At the DFT-r2SCAN level, Sc3As2Te in P63/mmc shows an ε″ (interband, 0.5 eV) of 0.43, an ε″ (interband, 0.75 eV) of 10, an ε″ (interband, 1 eV) of 26, an ε″ (interband, 1.25 eV) of 14, an ε″ (interband, 1.5 eV) of 9.5 and an ε″ (interband, 2 eV) of 7.8.

At the DFT-r2SCAN level, tetragonal Sb4AlNAs4 in I-4 shows a formation energy per atom of 0.20 eV atom⁻¹.

According to r2SCAN+rVV10, rhombohedral GaZr4Se8 in R-3m has an ε″ (interband, 3 eV) of 6.3 and an ε″ (interband, 5 eV) of 9.7.

At the r2SCAN+rVV10 level, amorphous Al2O3-Ta2O5 (30 mol% Ta2O5, balance Al2O3) (remark: a learned potential made the glass) shows a density ρ of 5.151 g/cm³, an E of 131.209 GPa, a mean coordination of the cations of 4.940, an average distance between bonded atoms of 1.869 Å and a per-atom formation energy of -3.137 eV atom⁻¹.

According to DFT-r2SCAN, a (11-20) slab of trigonal Cr2Te3 in P-31c has a WF of 5.31 eV.

According to DFT-r2SCAN, cubic Ca2RuH6 in Fm-3m (at 300 K) has a 100 × F_cubic/F_harmonic at classical thermal displacements of 18 and a coherence contribution to lattice thermal conductivity in percent of 1.

At the DD-RSH-CAM level, tetragonal NaCdPO4 in I-4 (-1.5% biaxial strain in the (100) plane) shows a calculated VBM–CBM gap of 7.85 eV.

According to DFT-r2SCAN, monoclinic La2ONCl in C2/m has a minimum lanthanum–nitrogen bond distance d_min of 2.20 Å, a minimum lanthanum–oxygen bond distance d_min of 2.35 Å and a minimum lanthanum–chlorine bond distance d_min of 3.18 Å.

According to DFT-r2SCAN, B3 BeSe (+3% shear strain between [001] and [110]) has a softest optical mode frequency at q = 0 (negative if unstable) of 480.9 1/cm, a mean phonon thermal conductivity κph at a temperature of 300 K of 97.40 W/m·K and a κl,avg (300 K, no isotope scattering) of 227.5 W/m·K.

According to r2SCAN+rVV10 with HSE06 band edges, an Al-on-Mg substitution in monoclinic MgZnSe2 in Cm (site 2a at 0.25 0 0.74, in the growth that favours it most) has a formation energy E_f of the defect with charge +1 for a Fermi level at the top of the valence band of -1.88 eV, a formation energy E_f of the defect with charge 0 for a Fermi level at the top of the valence band of 1.08 eV and a formation energy E_f of the defect with charge -1 for a Fermi level at the top of the valence band of 4.60 eV.

According to r2SCAN+rVV10, In2TeSe2 in C2/m has an electron occupation of the 5s subshell per indium atom of 1.1, an occupied In 5s band center relative to the valence band maximum of -6.03 eV, an electron occupation of the 5p subshell per indium atom of 1.6, an electron occupation of the 5s subshell per tellurium atom of 1.7, an occupied Te 5s band center relative to the valence band maximum of -10.76 eV and an electron occupation of the 5p subshell per tellurium atom of 4.3.

At the DFT-HSE06 level, a F vacancy in trigonal SrMgZnF6 in P-31c (remark: further charges may be stable) shows an E(+/-) - E_VBM of 5.92 eV and an E_CBM - E(+/-) of 1.94 eV.

According to r2SCAN + SOC, mobile electrons in hexagonal YZn3N3 in P6_3/mmc has a S (600 K, doping 1e+18 cm⁻³) of -356 μV K⁻¹, a S (600 K, doping 1e+19 cm⁻³) of -174 μV K⁻¹ and a S (600 K, doping 1e+20 cm⁻³) of -57 μV K⁻¹.

At the r2SCAN+U shifted to the HSE06 gap level, FeV5(PO4)6 in P1 shows a long-wavelength limit of the optical refractive index n∞ of 1.83, a high-frequency dielectric constant of 3.36, a n(589 nm) of 1.43, a long-wavelength birefringence of 0.094, an optical anisotropy Δn (589 nm) of 1.248 and a direct absorption onset at α = 1 μm⁻¹ of 2.00 eV.

At the optB88-vdW level, NbSe2 in R-3m shows a calculated VBM–CBM gap of 0.00 eV. As measured, NbSe2 (trigonal prismatic polymorph) has a band gap of 0 eV (a metal, no gap).

At the DFT-r2SCAN level, tetragonal AlPaBr4Cl4 in I-4 shows a V/N of 32.5 Å³ per atom.